r2SCAN+rVV10 and r2SCAN run on tetragonal Ba2S3 (I41md) finished: maximum longitudinal piezoelectric stress coefficient = 0.54 C/m², largest longitudinal piezoelectric modulus d = 20.8 pC/N, max. piezo charge constant d (shear mode) = 52.2 pC/N, abs(dh) = 3.5 pC/N, largest longitudinal open-circuit electric field per unit uniaxial stress = 153 mV m/N, (k_t²)_max = 4.5 %
DFT-r2SCAN run on orthorhombic RuSeS (Pmn21) finished: maximum longitudinal piezoelectric stress coefficient = 0.20 C/m², largest longitudinal piezoelectric modulus d = 0.6 pC/N, max. piezo charge constant d (shear mode) = 0.8 pC/N, abs(dh) = 0.5 pC/N, largest longitudinal open-circuit electric field per unit uniaxial stress = 3.0 mV m/N, (k_t²)_max = 0.1 %
r2SCAN+rVV10 and r2SCAN run on CdIn2SiAs4 (I-42m) finished: maximum longitudinal piezoelectric stress coefficient = 0.03 C/m², largest longitudinal piezoelectric modulus d = 0.4 pC/N, max. piezo charge constant d (shear mode) = 1.9 pC/N, abs(dh) = 0.0 pC/N, largest longitudinal open-circuit electric field per unit uniaxial stress = 2.7 mV m/N, (k_t²)_max = 0.0 %
DFT-r2SCAN run on MoO3 (P63) finished: maximum longitudinal piezoelectric stress coefficient = 2.80 C/m², largest longitudinal piezoelectric modulus d = 26.3 pC/N, max. piezo charge constant d (shear mode) = 61.3 pC/N, abs(dh) = 12.9 pC/N, largest longitudinal open-circuit electric field per unit uniaxial stress = 109 mV m/N, (k_t²)_max = 30.0 %
r2SCAN+rVV10 and r2SCAN run on C5H12CdCl3N (Cc) finished: maximum longitudinal piezoelectric stress coefficient = 0.14 C/m², largest longitudinal piezoelectric modulus d = 6.6 pC/N, max. piezo charge constant d (shear mode) = 8.0 pC/N, abs(dh) = 3.2 pC/N, largest longitudinal open-circuit electric field per unit uniaxial stress = 148 mV m/N, maximum effective transverse piezoelectric stress constant of a clamped thin film = 0.11 C/m²
r2SCAN+U and HSE06 run on brownmillerite-type Fe2Sr2O5 (Ima2) finished: maximum longitudinal piezoelectric stress coefficient = 0.56 C/m², largest longitudinal piezoelectric modulus d = 4.6 pC/N, max. piezo charge constant d (shear mode) = 8.9 pC/N, abs(dh) = 1.0 pC/N, largest longitudinal open-circuit electric field per unit uniaxial stress = 24.0 mV m/N, (k_t²)_max = 0.8 %
r2SCAN+U and HSE06 run on tetragonal WTiCrO6 (P42nm) finished: maximum longitudinal piezoelectric stress coefficient = 0.60 C/m², largest longitudinal piezoelectric modulus d = 1.1 pC/N, max. piezo charge constant d (shear mode) = 1.4 pC/N, abs(dh) = 1.9 pC/N, largest longitudinal open-circuit electric field per unit uniaxial stress = 3.7 mV m/N, (k_t²)_max = 0.3 %
r2SCAN+rVV10 and r2SCAN run on orthorhombic MgCaBaSb2 (Cmc21) finished: maximum longitudinal piezoelectric stress coefficient = 0.28 C/m², largest longitudinal piezoelectric modulus d = 6.9 pC/N, max. piezo charge constant d (shear mode) = 12.8 pC/N, abs(dh) = 0.3 pC/N, largest longitudinal open-circuit electric field per unit uniaxial stress = 44.6 mV m/N, (k_t²)_max = 0.9 %
r2SCAN+rVV10 and r2SCAN run on orthorhombic iodyl fluoride (P212121) finished: maximum longitudinal piezoelectric stress coefficient = 0.97 C/m², largest longitudinal piezoelectric modulus d = 18.1 pC/N, max. piezo charge constant d (shear mode) = 35.5 pC/N, abs(dh) = 0.0 pC/N, largest longitudinal open-circuit electric field per unit uniaxial stress = 142 mV m/N, (k_t²)_max = 12.9 %
r2SCAN+U and HSE06 run on rhombohedral PdMnBi2O6 (R3) finished: maximum longitudinal piezoelectric stress coefficient = 3.25 C/m², largest longitudinal piezoelectric modulus d = 30.4 pC/N, max. piezo charge constant d (shear mode) = 55.6 pC/N, abs(dh) = 21.2 pC/N, largest longitudinal open-circuit electric field per unit uniaxial stress = 65.3 mV m/N, (k_t²)_max = 16.9 %
DFT-r2SCAN run on Ta2Ir2GaSb (I-42d) finished: maximum longitudinal piezoelectric stress coefficient = 0.45 C/m², largest longitudinal piezoelectric modulus d = 2.4 pC/N, max. piezo charge constant d (shear mode) = 4.2 pC/N, abs(dh) = 0.0 pC/N, largest longitudinal open-circuit electric field per unit uniaxial stress = 10.6 mV m/N, (k_t²)_max = 0.3 %
r2SCAN+U and HSE06 run on tetragonal MnNiTeO6 (P42nm) finished: maximum longitudinal piezoelectric stress coefficient = 0.13 C/m², largest longitudinal piezoelectric modulus d = 0.6 pC/N, max. piezo charge constant d (shear mode) = 0.7 pC/N, abs(dh) = 0.3 pC/N, largest longitudinal open-circuit electric field per unit uniaxial stress = 4.9 mV m/N, (k_t²)_max = 0.0 %
DFT-r2SCAN run on orthorhombic BeZn2O3 (Imm2) finished: maximum longitudinal piezoelectric stress coefficient = 0.82 C/m², largest longitudinal piezoelectric modulus d = 4.0 pC/N, max. piezo charge constant d (shear mode) = 7.9 pC/N, abs(dh) = 0.3 pC/N, largest longitudinal open-circuit electric field per unit uniaxial stress = 52.1 mV m/N, (k_t²)_max = 2.8 %
r2SCAN+rVV10 and r2SCAN run on hexagonal Ca3Ba3As4P2 (P-62m) finished: maximum longitudinal piezoelectric stress coefficient = 0.26 C/m², largest longitudinal piezoelectric modulus d = 6.4 pC/N, max. piezo charge constant d (shear mode) = 12.8 pC/N, abs(dh) = 0.0 pC/N, largest longitudinal open-circuit electric field per unit uniaxial stress = 65.2 mV m/N, (k_t²)_max = 1.0 %
r2SCAN+rVV10 and r2SCAN run on tetragonal AgYTe2 (P-421m) finished: maximum longitudinal piezoelectric stress coefficient = 0.28 C/m², largest longitudinal piezoelectric modulus d = 4.0 pC/N, max. piezo charge constant d (shear mode) = 14.3 pC/N, abs(dh) = 0.0 pC/N, largest longitudinal open-circuit electric field per unit uniaxial stress = 25.6 mV m/N, (k_t²)_max = 0.6 %
r2SCAN+rVV10 and r2SCAN run on tetragonal VCuAg2Te4 (P-42m) finished: maximum longitudinal piezoelectric stress coefficient = 0.18 C/m², largest longitudinal piezoelectric modulus d = 9.7 pC/N, max. piezo charge constant d (shear mode) = 23.6 pC/N, abs(dh) = 0.0 pC/N, largest longitudinal open-circuit electric field per unit uniaxial stress = 106 mV m/N, (k_t²)_max = 0.9 %